Within r2SCAN+U, GdTiO3 (Pnma) is found to have a mass per unit volume of 7.09 g cm⁻³ and an energy above the lowest-energy combination of other phases of -60 meV per atom.
Within LDA, Cd2Zn3S2Te3 (R3m) (1 GPa) is found to have an atomic volume of 25.1 A^3/atom.
an Yb2O2Se(10-10) slab (P-3m1) (outermost layer half a layer of Se, subsurface YbO) was studied in r²SCAN, where its E_vac − EF equals 5.66 eV.
(NH4)2ZnF4 (P21/c) was studied in r2SCAN+rVV10, where its N 2p PDOS per atom integrated over occupied states equals 4.2, its band center ε_2p − E_VBM of occupied N states equals -6.74 eV, its H 1s PDOS per atom integrated over occupied states equals 0.4, its band center ε_1s − E_VBM of occupied H states equals -6.89 eV, its Zn 3d PDOS per atom integrated over occupied states equals 10 and its band center ε_3d − E_VBM of occupied Zn states equals -3.19 eV.
Within SevenNet-0 (machine-learned potential), Zr5Ta (P-62m) is found to have a lowest ω_opt(Γ) (< 0 if imaginary) of 57.76 cm^-1.
AgAl3 (P2/c) was studied in r²SCAN, where its Ag 4d PDOS per atom integrated over occupied states equals 9.7, its occupied Ag 4d band center relative to the Fermi level equals -6.01 eV, its Al 3p PDOS per atom integrated over occupied states equals 2.2 and its occupied Al 3p band center relative to the Fermi level equals -4.44 eV.
Within r²SCAN, ScZr3N4 (Pm-3m) is found to have a superconducting pairing gap of 0.86 meV, a superconducting gap spread of 58 %, a London penetration depth λL of 32 nm, a coherence length ξ of 150 nm, an electronic specific heat coefficient γ including electron-phonon enhancement of 8.5 mJ/(K² mol of formula units) and a density of states at the Fermi level for both spins of 0.28 per eV per atom.
Within PBEsol, KAuI2 (C2/m) is found to have an electron effective mass m* of 0.34 m₀.
Within HSE06, substitutional Cl on the O site in argutite (GeO2) is found to have an ε(+/0) − Ev of 3.71 eV and an Ec − ε(+/0) of 0.02 eV.
Ag2BiO4 (P43) was studied in r²SCAN, where its maximum local moment m_max equals 0.34 μB, its saturation magnetization equals 0.00 T and its FM stabilisation energy against the most favourable competing order equals -8.6 meV per magnetic atom.
Within r²SCAN, Na2HgS2 (Pbca) is found to have a Hg 5d PDOS per atom integrated over occupied states of 9.9, a band center ε_5d − E_VBM of occupied Hg states of -6.34 eV, a S 3p PDOS per atom integrated over occupied states of 5.2 and a band center ε_3p − E_VBM of occupied S states of -1.23 eV.
CaSnB (P-6m2) was studied in r²SCAN, where its CIE L* equals 60, its a* coordinate in CIELAB color space equals 6, its colour coordinate b* equals -16 and its C* (CIELAB color) equals 17.
Within PBEsol, Cu2HgSiS4 (I-42m) is found to have a ΘD (elastic) of 299.0 K.
Within HSE06, BaFe(PO4)2 (C2/m) is found to have a computed Eg (one spin channel) of 3.13 eV.
Within r²SCAN, NiAs-type RhTe is found to have a phonon contribution to the Helmholtz free energy (T = 50 K) of 22 meV per atom, a phonon contribution to the Helmholtz free energy (T = 100 K) of 16 meV per atom, a phonon contribution to the Helmholtz free energy (T = 200 K) of -9 meV per atom, a phonon contribution to the Helmholtz free energy (T = 298 K) of -46 meV per atom, a phonon contribution to the Helmholtz free energy (T = 600 K) of -202 meV per atom and a phonon contribution to the Helmholtz free energy (T = 1000 K) of -470 meV per atom.
Within r²SCAN, LaIrAl3 (I4mm) is found to have a La-5d N(EF) per eV per La atom of 0.79, a La-4f N(EF) per eV per La atom of 0.093, an Ir-5d N(EF) per eV per Ir atom of 0.52 and an Al-3p N(EF) per eV per Al atom of 0.37.